Calculated properties

## HfIn3F7 (Cm)
r²SCAN shifted to the HSE06 gap results
direct absorption edge (α = 1 μm⁻¹): 3.61 eV
calculated absorption edge offset above E_g: 0.48 eV
direct absorption edge (α = 10 μm⁻¹): 3.70 eV
direct absorption coefficient at 589 nm: 0.00 per μm
photovoltaic efficiency limit of a 0.5 μm film from direct optical transitions: 0.7 %

## ZnPbRb2O4 (I-4)
DFT (r2SCAN) results
O-site V_zz: 12.0 ×10²¹ V/m²
(V_xx − V_yy)/V_zz at the O site: 0.24
absolute value of the nuclear quadrupole coupling constant of oxygen: 7.41 MHz
highest O NQR frequency: 2.20 MHz

## C6H12PN3S (R3m)
hybrid DFT (HSE06) results
calculated minimum direct band gap: 5.73 eV
calculated band gap in the presence of spin-orbit coupling: 5.51 eV

## (10-10)-oriented GaMgY surface (P-62m), outermost layer GaMgY, subsurface Mg and, on the other side, outermost layer Mg, subsurface Ga
DFT (r2SCAN) results
avg. surface energy γ_s: 1.38 J m⁻²
average isotropic surface stress (positive = tensile): 0.5 N/m